First-principles data

According to r²SCAN+rVV10, Sr2GeAs2 [P21/c] has an elastic stiffness constant C<sub>46</sub> of -5.7 GPa.